Formula; Space group; Method; Width of the hyperbolic region [eV]; Average interband ε₂ between 800 and 2500 nm
tetragonal Ti3MoRh2; P4/mmm; r2SCAN; 0.00; 50
monoclinic Cu3Te2S2; C2/m; r2SCAN; 0.00; 21
tetragonal Ba2Au4AlSi3; P-4m2; r2SCAN; 0.00; 24
SmNiZn; P-62m; r2SCAN; 0.00; 45
tetragonal Pd2MnAl; P4/mmm; r2SCAN; 0.08; 39
Mg4Au5Ge; P4/mmm; r2SCAN; 0.00; 56
Sr2Zn15In2; R-3m; r2SCAN; 0.00; 67
tetragonal HfZrNbPd; P4mm; r2SCAN; 0.00; 49
orthorhombic Ca3Pt3Zn; Cmcm; r2SCAN; 0.00; 29
orthorhombic ZrNb5Mo6; Immm; r2SCAN; 0.00; 35
Mg8Zn2Ga3; Cmmm; r2SCAN; 0.00; 53
monoclinic Zr4Pd3Pt; Pm; r2SCAN; 0.00; 37
orthorhombic Ba2Cu3Zn; Fmmm; r2SCAN; 0.00; 26
Y3MgZn2; P4/mmm; r2SCAN; 0.00; 28
orthorhombic Au3Zn2Al; Cmmm; r2SCAN; 0.00; 22
SrPt2Zn2; P4/nmm; r2SCAN; 0.00; 36